First-principles data

According to r²SCAN, Mn2PtAuSb2 (R3m) has a D(E_F) of 0.20 per eV per atom.
At the r²SCAN level, the Ni7Ir (1 1 0) surface (Fm-3m, No. 225) (outermost layer a half-occupied layer of Ni, subsurface Ni3Ir) shows a WF of 4.59 eV.
At the r²SCAN level, Hf2Mo2C3 (C2/m, No. 12) shows a N_5d(E_F) of Hf in states/(eV·Hf atom) of 0.28, a N_4d(E_F) of Mo in states/(eV·Mo atom) of 0.84 and a N_2p(E_F) of C in states/(eV·C atom) of 0.13.
At the r2SCAN+rVV10 level, SrIn4S7 (Pmmn, No. 59) shows an EFG tensor eigenvalue V_zz for Sr of -5.67 ×10²¹ V/m², a η_Q(Sr) of 0.30, a Sr quadrupolar coupling magnitude of 41.8 MHz and a Sr NQR frequency ν_NQR (highest line) of 6.92 MHz.
According to HSE, Fe2Ti2O7 (Cm, No. 8) has a maximum local magnetic moment of 3.73 μ_B, a magnetization of 0.00 T and an energetic preference for ferromagnetism over the lowest-lying alternative ordering of -217 meV per magnetic atom.
According to r²SCAN, V3Ni4As4 (Pm, No. 6) has an atomic volume of 14.0 Å3/atom.
According to r²SCAN, BaAu3Ga2 (Cmcm, No. 63) has a spectral reflectance R(λ) at 450 nm of 50 %, a spectral reflectance R(λ) at 550 nm of 54 %, a spectral reflectance R(λ) at 633 nm of 56 % and a spectral reflectance R(λ) at 650 nm of 56 %.
At the vdW-DF3-opt2 level, YTe3Se (P4/nmm, No. 129) shows an atomic volume of 30.1 Å3/atom.
According to r²SCAN, Ta3N (C2/m, No. 12) has an atomic volume of 14.8 Å3/atom.
At the r²SCAN level, Pa3Rh3Sb4 (I-43d) shows a Rh–Sb nearest-neighbor distance of 2.69 Å and a Pa–Rh nearest-neighbor distance of 2.94 Å.
At the optB88-vdW level, ScSI (R-3m, No. 166) shows a lowest zone-center optical phonon frequency (negative if imaginary) of 52.97 1/cm.
At the r2SCAN+rVV10 level, C10H4Cl5NO2S (P-1) shows a m_e* (DOS) of 8.4 m0, a conduction band effective density of states N_c at 300 K of 6.1e+20 cm^-3, an energy distance from the lowest conduction band to the next of 0.08 eV, an effective mass of holes of 6.4 m0, a valence band DOS mass of 7.5 m0 and a N_v at 300 K of 5.2e+20 cm^-3.
At the r²SCAN level, ScAgSn (P-62m, No. 189) shows an EFG tensor eigenvalue V_zz for Sc of 1.49 ×10²¹ V/m², a η_Q(Sc) of 0.77, a Sc quadrupolar coupling magnitude of 7.91 MHz, a Sc NQR frequency ν_NQR (highest line) of 1.59 MHz, an EFG tensor eigenvalue V_zz for Ag of -0.50 ×10²¹ V/m² and a η_Q(Ag) of 0.59.
According to r²SCAN, Y2Cu3Au (Fmmm, No. 69) has a heat of formation of -0.42 eV/atom.
At the DFT-LDA level, calcite-type FeBO3 (R-3c) (-1% uniaxial strain along [0001]) shows a largest atomic spin magnetic moment of 4.002 μ_B. Measurements on unstrained FeBO3 (R-3c) find an ordered moment of 4.7 μB (for Fe, 77 K).
At the optB88-vdW level, body-centered cubic Na shows a longitudinal velocity of sound of 3.31 km s⁻¹, a v_T of 1.61 km s⁻¹ and a Debye temperature (Θ_D) of 150 K. Experiment gives it a longitudinal speed of sound of 3200 m/s (bcc), a transverse speed of sound of 1620 m/s and a Debye temperature of 158 K (bcc).
According to HISS+SOC, WCuAl (P3_112, No. 151) has a near-Fermi-level density of states (DOS, window half-width ≈ 0.2 eV) of 0.271 states/eV per atom.
According to r²SCAN, In4Se3 (Pnnm) has a bulk modulus of 28 GPa.
According to r²SCAN, MgBe19S20 (Cc) has a magnetic moment per atom of 0.00 μB/atom.
According to r2SCAN+rVV10, Tl4PbI6 (Pbam) has an rms displacement u_rms of Tl along [100] at T = 298 K of 0.205 Å, a root-mean-square displacement of thallium atoms along b at 298 K of 0.189 Å, a root-mean-square displacement of thallium along the c axis at 298 K of 0.185 Å, an rms displacement u_rms of Pb along [100] at T = 298 K of 0.146 Å, a root-mean-square displacement of lead atoms along b at 298 K of 0.164 Å and a root-mean-square displacement of lead along the c axis at 298 K of 0.147 Å.
At the r2SCAN+rVV10 level, amorphous tantalum tungsten oxide (Ta0.72W0.28O2.64) (remark: a learned potential made the glass) shows a mean Born charge of O of -2.36 e, a mean Born charge of Ta of 6.39 e and a mean Born charge of W of 5.75 e.
According to r2SCAN+rVV10, AlTe2 (C2/m, No. 12) has a monolayer ionization energy of 4.86 eV, an electron affinity of the monolayer of 3.87 eV, a layer thickness z_max − z_min from atomic coordinates of 3.67 Å, a centre-to-centre layer separation in the crystal of 6.35 Å and a minimum interatomic separation between neighbouring layers of 3.67 Å.
According to r2SCAN+U, the Ce2NCl3 (0 1 0) surface (Ibam, No. 72) (outermost layer Cl, subsurface Ce) has a surface relaxation Δz of the outer Cl atoms (relative to the slab center, outward positive) of 0.09 Å.
At the r2SCAN+rVV10 with dielectric-dependent hybrid r2SCAN band edges level, a chalcopyrite MgGeAs2(110)/tetragonal CdGeAs2(110) heterostructure, lattice match 3 (remark: this method missed its lab check) shows a VBM of MgGeAs2 relative to CdGeAs2 of -0.34 eV and a CBM of MgGeAs2 relative to CdGeAs2 of 0.89 eV.